## trigonal Cs2H12N6Sn (No. 147)
r2SCAN+rVV10 results
average electron effective mass: 0.38 m_e

## orthorhombic Ag2SnTe3 (silver tin telluride) (No. 44), (011) surface plane, outermost layer half a layer of Ag, subsurface Te
r2SCAN+rVV10 results
vacuum work function: 4.85 eV

## tetragonal Ba4TiTa3O12 (barium titanium tantalum oxide) (No. 123)
DFT (PBEsol) results
shear modulus μ: 105 GPa
modulus of elasticity: 266 GPa

## Ti2CoPt2CuAl2 (P-4m2)
DFT (r2SCAN) results
computed band-gap energy: 0.00 eV

## rhombohedral MnIn4SnS8 (manganese indium tin sulfide) (No. 160)
DFT (r2SCAN) results
average Mn vibrational frequency ωav: 145 cm⁻¹
average In vibrational frequency ωav: 110 cm⁻¹
average Sn vibrational frequency ωav: 109 cm⁻¹
average S vibrational frequency ωav: 223 cm⁻¹

## tetragonal Y2Mg3 intermetallic (No. 123)
DFT (r2SCAN) results
reflectance at 450 nm: 58 %
reflectance at 550 nm: 59 %
reflectance at 633 nm: 62 %
reflectance at 650 nm: 63 %

## monoclinic As2Ba2Ge (No. 14), 300 K
r2SCAN+rVV10 results
median mean free path (MFP) of heat-conducting phonons: 30 nm
median vg of heat-carrying phonons: 2.0 km s⁻¹
median τ of heat-carrying phonons: 13 ps

## MgZn4Se3Te2 (R3m)
DFT (r2SCAN) results
lowest q = 0 optical phonon frequency ν_opt (minus sign if imaginary): 28.66 cm⁻¹

## monoclinic InSnF3 (indium tin fluoride) (No. 8)
r2SCAN+rVV10 and r2SCAN results
remark: signs depend on the cell's orientation
piezo constant e11: 0.62 C m⁻²
piezo constant e12: 0.44 C m⁻²
piezo constant e13: -0.39 C m⁻²
piezo constant e15: 0.39 C m⁻²
piezo constant e24: 0.56 C m⁻²
piezo constant e26: 0.23 C m⁻²

## orthorhombic ScTa4B6 (scandium tantalum boride) (No. 65), (021) surface plane, outermost layer Ta, subsurface Sc and, on the other side, outermost layer Ta, subsurface B
DFT (r2SCAN) results
averaged surface energy E_surf: 4.12 J/m2
tensile surface stress averaged over both faces and all in-plane directions: 2.3 N/m

## orthorhombic Ca2GaAlO5 (calcium gallium aluminum oxide) (No. 46)
DFT (r2SCAN) results
principal EFG component Vzz at the Ca site: 2.06 ×10²¹ V/m²
asymmetry parameter of the electric field gradient at Ca: 0.48
modulus of the calcium nuclear quadrupole coupling e²Qq/h: 2.03 MHz
Ca NQR frequency ν_NQR (highest line): 0.424 MHz
principal EFG component Vzz at the Ga site: -8.75 ×10²¹ V/m²
asymmetry parameter of the electric field gradient at Ga: 0.22

## P63/mmc Ti3SiC2(0001) on I-42d CuAlS2(101)
r2SCAN+rVV10 results
shortest interatomic distance across the interface: 2.37 angstrom
interfacial dipole energy: 0.422 eV